orthorhombic BaCaSn$_3$ (space group Cmcm) by DFT-r2SCAN => colour CIELAB (L*) 71, colour CIELAB (a*) 3, colour CIELAB (b*) -2, colour CIELAB (C*) 4
orthorhombic YIr$_2$Al$_5$ (space group Immm) by DFT-r2SCAN => colour CIELAB (L*) 81, colour CIELAB (a*) 1, colour CIELAB (b*) 2, colour CIELAB (C*) 2
cubic LiPd$_2$Sn (space group Fm-3m) by DFT-r2SCAN => colour CIELAB (L*) 79, colour CIELAB (a*) 8, colour CIELAB (b*) 22, colour CIELAB (C*) 24
orthorhombic TiNiIrPt (space group Pmmm) by DFT-r2SCAN => colour CIELAB (L*) 85, colour CIELAB (a*) -1, colour CIELAB (b*) 0.00, colour CIELAB (C*) 1
rhombohedral Hg$_2$TeSe (space group R3m) by r2SCAN+rVV10 => colour CIELAB (L*) 67, colour CIELAB (a*) 1, colour CIELAB (b*) 6, colour CIELAB (C*) 6
orthorhombic Au$_4$In$_3$Sn (space group Pmm2) by DFT-r2SCAN => colour CIELAB (L*) 92, colour CIELAB (a*) 0.00, colour CIELAB (b*) 0.00, colour CIELAB (C*) 0.00
tetragonal CoPt (space group P4/nmm) by DFT-r2SCAN => colour CIELAB (L*) 87, colour CIELAB (a*) 0.00, colour CIELAB (b*) 5, colour CIELAB (C*) 5
orthorhombic Sc$_2$Pt$_3$Si$_5$ (space group Cmc2$_1$) by DFT-r2SCAN => colour CIELAB (L*) 76, colour CIELAB (a*) 0.00, colour CIELAB (b*) -1, colour CIELAB (C*) 1
tetragonal Sc$_2$NiIr (space group P4/mmm) by DFT-r2SCAN => colour CIELAB (L*) 69, colour CIELAB (a*) 7, colour CIELAB (b*) 9, colour CIELAB (C*) 12
SrIr3Si2 (space group P6/mmm) by DFT-r2SCAN => colour CIELAB (L*) 81, colour CIELAB (a*) -1, colour CIELAB (b*) 0.00, colour CIELAB (C*) 1
cubic NbW$_2$Cr (space group F-43m) by DFT-r2SCAN => colour CIELAB (L*) 79, colour CIELAB (a*) 0.00, colour CIELAB (b*) -3, colour CIELAB (C*) 3
hexagonal YPt$_2$In$_3$ (space group P6/mmm) by DFT-r2SCAN => colour CIELAB (L*) 74, colour CIELAB (a*) -3, colour CIELAB (b*) 2, colour CIELAB (C*) 4
orthorhombic Zr$_3$PdPt$_2$Zn$_2$In (space group Amm2) by DFT-r2SCAN => colour CIELAB (L*) 80, colour CIELAB (a*) 0.00, colour CIELAB (b*) 3, colour CIELAB (C*) 3
tetragonal ScNi$_2$P$_2$ (space group P4/nmm) by DFT-r2SCAN => colour CIELAB (L*) 80, colour CIELAB (a*) -3, colour CIELAB (b*) 2, colour CIELAB (C*) 4
PdCu5Si2 (space group Immm) by DFT-r2SCAN => colour CIELAB (L*) 78, colour CIELAB (a*) 7, colour CIELAB (b*) 6, colour CIELAB (C*) 9
cubic Ba$_3$Ir$_4$Ge$_4$ (space group I-43m) by DFT-r2SCAN => colour CIELAB (L*) 71, colour CIELAB (a*) 1, colour CIELAB (b*) 3, colour CIELAB (C*) 3
HfZrBiP (space group P-3m1) by DFT-r2SCAN => colour CIELAB (L*) 74, colour CIELAB (a*) -1, colour CIELAB (b*) 3, colour CIELAB (C*) 3
monoclinic FrPbSb (space group C2/m) by r2SCAN+rVV10 => colour CIELAB (L*) 67, colour CIELAB (a*) 0.00, colour CIELAB (b*) -3, colour CIELAB (C*) 3
monoclinic Ag$_6$F$_5$ (space group C2/m) by DFT-r2SCAN => colour CIELAB (L*) 51, colour CIELAB (a*) 3, colour CIELAB (b*) 14, colour CIELAB (C*) 14
cubic Ca$_3$Cu$_6$Zn$_2$ (space group Im-3m) by DFT-r2SCAN => colour CIELAB (L*) 83, colour CIELAB (a*) 3, colour CIELAB (b*) 10, colour CIELAB (C*) 11
Co2In2Ga (space group Immm) by DFT-r2SCAN => colour CIELAB (L*) 76, colour CIELAB (a*) 0.00, colour CIELAB (b*) 3, colour CIELAB (C*) 3
rhombohedral silver indium selenide (AgInSe$_2$) (space group R3m) by r2SCAN+rVV10 => colour CIELAB (L*) 56, colour CIELAB (a*) 1, colour CIELAB (b*) -1, colour CIELAB (C*) 1
hexagonal BaYZn$_4$ (space group P6/mmm) by DFT-r2SCAN => colour CIELAB (L*) 74, colour CIELAB (a*) -1, colour CIELAB (b*) 7, colour CIELAB (C*) 7
hexagonal Sc$_4$AlN$_2$S (space group P-6m2) by DFT-r2SCAN => colour CIELAB (L*) 70, colour CIELAB (a*) -5, colour CIELAB (b*) 3, colour CIELAB (C*) 5
tetragonal Pt$_2$AuAl$_2$ (space group P4/mbm) by DFT-r2SCAN => colour CIELAB (L*) 80, colour CIELAB (a*) -5, colour CIELAB (b*) 1, colour CIELAB (C*) 5
orthorhombic Ba$_3$Pd$_3$Sn (space group Cmcm) by DFT-r2SCAN => colour CIELAB (L*) 72, colour CIELAB (a*) -3, colour CIELAB (b*) 2, colour CIELAB (C*) 3
tetragonal tin (Sn) (space group I4$_1$/amd) by DFT-r2SCAN => colour CIELAB (L*) 94, colour CIELAB (a*) 1, colour CIELAB (b*) -2, colour CIELAB (C*) 2
tetragonal Sr$_2$Ir$_4$ZnGa$_3$ (space group P-4m2) by DFT-r2SCAN => colour CIELAB (L*) 80, colour CIELAB (a*) -1, colour CIELAB (b*) 2, colour CIELAB (C*) 2
tetragonal La$_4$CSb$_2$ (space group I4/mmm) by r2SCAN+rVV10 => colour CIELAB (L*) 67, colour CIELAB (a*) -4, colour CIELAB (b*) 0.00, colour CIELAB (C*) 4
hexagonal HfZrCu$_2$Ga$_2$ (space group P-6m2) by DFT-r2SCAN => colour CIELAB (L*) 75, colour CIELAB (a*) 1, colour CIELAB (b*) 6, colour CIELAB (C*) 6
BaSn2Bi (space group Cmcm) by r2SCAN+rVV10 => colour CIELAB (L*) 79, colour CIELAB (a*) -1, colour CIELAB (b*) 0.00, colour CIELAB (C*) 1
cubic MgNi$_4$Cu (space group F-43m) by DFT-r2SCAN => colour CIELAB (L*) 81, colour CIELAB (a*) 4, colour CIELAB (b*) 3, colour CIELAB (C*) 5